r2SCAN meta-GGA run on PtSi3P2 [P1], (014) surface, ending in PtSi2.5P1.5 (out of PtSi3P2) over PtSi3P2, from the bulk band edges finished: surface ionization energy = 5.02 eV
MS-B86bl run on LaAgInGa (110) surface [F4̄3m], slab thickness = 5.0 Å finished: surface ionization energy = 3.22 eV
HSE06 hybrid DFT run on wurtzite-stannite Cu₂MgSiS₄ (010) surface, 2 S termination above 2 Cu, from the bulk band edges finished: surface ionization energy = 5.95 eV
r2SCAN+rVV10 run on C₈H₂Mn₂O₆ (112̄0) surface [R3̄], MnO termination above O, from the bulk band edges finished: surface ionization energy = 4.64 eV
r2SCAN meta-GGA run on Ag₂SbBS₄ (110) surface [Pmn2₁], BS termination above S, from the bulk band edges finished: surface ionization energy = 5.65 eV
HSE06 hybrid DFT run on BaNi₃V₂O₈(OH)₂ (0001) surface [R3̄m], half a plane of BaO₂ termination above H, from the bulk band edges finished: surface ionization energy = 5.88 eV
r2SCAN meta-GGA run on K2NiF4-type Ba₂SnO₄ (110) surface, half a plane of O termination above Ba₂SnO₂, from the bulk band edges finished: surface ionization energy = 5.86 eV
HSE06 hybrid DFT run on Ir₃Si₅ (011) surface [P2₁/c], Si termination above half a plane of Si, half a plane of Ir₄Si₂, Ir, half a plane of Si, Si, Si and IrSi, from the bulk band edges finished: surface ionization energy = 5.23 eV